| formula | space group | functional | result |
|---|---|---|---|
| C9H14N4O3 | Pc | r2SCAN+rVV10 | electron mass (along a) 2.2 m_e; electron mass (along b) 18 m_e; electron mass (normal to the ab plane) 23 m_e |
| YZrIrO6 | P-31c | DFT (r2SCAN) | electron mass (in the ab plane) 6.7 m_e |